crystal & space group & case & functional & result & experiment \\
\hline
monoclinic CrTeSe$_{4}$ & C2/m & - & r2SCAN+rVV10 & heat capacity at constant volume (50 K) 49.8 J/(mol K); heat capacity at constant volume (100 K) 102.6 J/(mol K); heat capacity at constant volume (200 K) 134.4 J/(mol K); heat capacity at constant volume (298 K) 142.2 J/(mol K); heat capacity at constant volume (600 K) 147.6 J/(mol K); heat capacity at constant volume (1000 K) 148.8 J/(mol K) & - \\
CoPtIrO6 & P-31c & - & r2SCAN+U & convex hull distance ΔE$_{hull}$ 97 meV atom⁻¹; density of states at the Fermi level 0.15 per eV per atom; bare Sommerfeld coefficient 3.24 mJ/(mol K²); mass density 9.19 g/cm³; E$_{form}$ (SOC) -0.873 eV atom⁻¹ & - \\
tetragonal SrRhN & P4$_{2}$/mmc & - & r²SCAN & convex hull distance ΔE$_{hull}$ 0.0 meV atom⁻¹; cohesive energy of the solid 4.67 eV atom⁻¹; density of states at the Fermi level 0.36 per eV per atom; bare Sommerfeld coefficient 2.55 mJ/(mol K²); mass density 6.16 g/cm³ & - \\
trigonal Ti$_{2}$Se$_{3}$S & P$\bar{3}$m1 & - & r2SCAN+rVV10 & convex hull distance ΔE$_{hull}$ 4 meV atom⁻¹; cohesive energy of the solid 4.86 eV atom⁻¹; density of states at the Fermi level 0.14 per eV per atom; bare Sommerfeld coefficient 1.98 mJ/(mol K²); mass density 4.72 g/cm³ & - \\
monoclinic Y$_{8}$RuGa$_{2}$ & C2/m & - & r²SCAN & convex hull distance ΔE$_{hull}$ 76 meV atom⁻¹; cohesive energy of the solid 4.41 eV atom⁻¹; density of states at the Fermi level 0.65 per eV per atom; bare Sommerfeld coefficient 16.9 mJ/(mol K²); mass density 5.37 g/cm³ & - \\
monoclinic HfV$_{2}$N$_{3}$ & P2$_{1}$/m & - & PBEsol+DMFT & Sommerfeld coefficient 11.964 mJ/(mol K²) & - \\
ZnNi3O7 & R-3 & - & r2SCAN+U & vib. entropy (50 K) 7 J/(mol K); vib. entropy (100 K) 29 J/(mol K); vib. entropy (200 K) 89 J/(mol K); vib. entropy (298 K) 152 J/(mol K); vib. entropy (600 K) 306 J/(mol K); vib. entropy (1000 K) 437 J/(mol K) & - \\
cubic Mg$_{2}$AuGa & Fm$\bar{3}$m & - & r²SCAN & convex hull distance ΔE$_{hull}$ 49 meV atom⁻¹; cohesive energy of the solid 2.78 eV atom⁻¹; density of states at the Fermi level 0.31 per eV per atom; bare Sommerfeld coefficient 2.92 mJ/(mol K²); mass density 7.32 g/cm³; E$_{form}$ (SOC) -0.364 eV atom⁻¹ & - \\
tetragonal NdSe$_{2}$ & P4/nmm & - & r²SCAN & convex hull distance ΔE$_{hull}$ 30 meV atom⁻¹; density of states at the Fermi level 0.15 per eV per atom; bare Sommerfeld coefficient 1.02 mJ/(mol K²); mass density 6.76 g/cm³ & - \\
Ti2Ni3Al & Cmmm & - & r²SCAN & convex hull distance ΔE$_{hull}$ 96 meV atom⁻¹; cohesive energy of the solid 4.95 eV atom⁻¹; density of states at the Fermi level 0.64 per eV per atom; bare Sommerfeld coefficient 9.00 mJ/(mol K²); mass density 6.39 g/cm³ & - \\
La4N2Se2S & C2/m & - & r²SCAN & vib. entropy (50 K) 38.7 J/(mol K); vib. entropy (100 K) 113.4 J/(mol K); vib. entropy (200 K) 225.9 J/(mol K); vib. entropy (298 K) 304.2 J/(mol K); vib. entropy (600 K) 452.7 J/(mol K); vib. entropy (1000 K) 565.2 J/(mol K) & - \\
hexagonal VB$_{2}$ & - & [0001] axis strained uniaxially by -1.5% & PBEsol+DMFT & Sommerfeld coefficient 3.321 mJ/(mol K²) & unstrained VB2 (P6/mmm): Sommerfeld coefficient = 4.83 mJ/(mol K²) \\
barium tetragermanate-type BaSi$_{4}$O$_{9}$ & P321 & - & r²SCAN & heat capacity at constant volume (50 K) 25 J/(mol K); heat capacity at constant volume (100 K) 71 J/(mol K); heat capacity at constant volume (200 K) 154 J/(mol K); heat capacity at constant volume (298 K) 214 J/(mol K); heat capacity at constant volume (600 K) 298 J/(mol K); heat capacity at constant volume (1000 K) 329 J/(mol K) & - \\
cubic Zr2C & Fd-3m & - & r²SCAN & convex hull distance ΔE$_{hull}$ 0.0 meV atom⁻¹; cohesive energy of the solid 7.07 eV atom⁻¹; density of states at the Fermi level 0.29 per eV per atom; bare Sommerfeld coefficient 2.04 mJ/(mol K²); mass density 6.16 g/cm³ & - \\
Pt2In2O7 & Fd-3m & - & r²SCAN & heat capacity at constant volume (50 K) 29 J/(mol K); heat capacity at constant volume (100 K) 79 J/(mol K); heat capacity at constant volume (200 K) 155 J/(mol K); heat capacity at constant volume (298 K) 201 J/(mol K); heat capacity at constant volume (600 K) 251 J/(mol K); heat capacity at constant volume (1000 K) 265 J/(mol K) & - \\
VMo3P2 & Immm & - & r²SCAN & convex hull distance ΔE$_{hull}$ 76 meV atom⁻¹; cohesive energy of the solid 5.22 eV atom⁻¹; density of states at the Fermi level 0.49 per eV per atom; bare Sommerfeld coefficient 6.96 mJ/(mol K²); mass density 8.09 g/cm³ & - \\
orthorhombic TmPdGa$_{2}$ & Cmcm & - & r²SCAN & convex hull distance ΔE$_{hull}$ 0.0 meV atom⁻¹; density of states at the Fermi level 0.35 per eV per atom; bare Sommerfeld coefficient 3.32 mJ/(mol K²); mass density 9.68 g/cm³ & - \\
RhSn & Pnma & - & PBEsol+DMFT & Sommerfeld coefficient 1.870 mJ/(mol K²) & - \\
orthorhombic TaRh$_{5}$ & Cmmm & - & PBEsol+DMFT & Sommerfeld coefficient 12.372 mJ/(mol K²) & - \\
monoclinic Ni$_{4}$TeS$_{3}$ & Pm & [100] axis strained uniaxially by -0.75% & PBEsol+DMFT & Sommerfeld coefficient 17.712 mJ/(mol K²) & - \\
tetragonal MgNi$_{2}$RhC & P4/mmm & - & r²SCAN & convex hull distance ΔE$_{hull}$ 35 meV atom⁻¹; cohesive energy of the solid 4.99 eV atom⁻¹; density of states at the Fermi level 0.58 per eV per atom; bare Sommerfeld coefficient 6.85 mJ/(mol K²); mass density 7.34 g/cm³ & - \\
tetragonal MgAs$_{2}$ & I4$_{1}$22 & - & GGA-PBEsol & linear CTE α$_{avg}$ (300 K) 5.514 ppm/K; overall Grueneisen parameter (T = 300 K) 0.406; C$_{p}$(300 K) 69.90 J/(mol K); third-law entropy at 298.15 K 102.15 J/(mol K) & - \\
trigonal Rb$_{3}$Na$_{2}$GaF$_{9}$ & P$\bar{3}$m1 & - & r²SCAN & convex hull distance ΔE$_{hull}$ 36 meV atom⁻¹; cohesive energy of the solid 3.84 eV atom⁻¹; density of states at the Fermi level 0.26 per eV per atom; bare Sommerfeld coefficient 9.3 mJ/(mol K²); mass density 3.94 g/cm³ & - \\
cubic La$_{6}$Al$_{2}$CO & Fm$\bar{3}$m & - & r²SCAN & convex hull distance ΔE$_{hull}$ 0.0 meV atom⁻¹; cohesive energy of the solid 5.04 eV atom⁻¹; density of states at the Fermi level 0.48 per eV per atom; bare Sommerfeld coefficient 11.3 mJ/(mol K²); mass density 5.63 g/cm³ & - \\